DFT results

InAl₄PAs₄ in Imm2, orthorhombic | GFN1-xTB (tight binding) | unit-cell volume (20 atoms): 450.5 Å³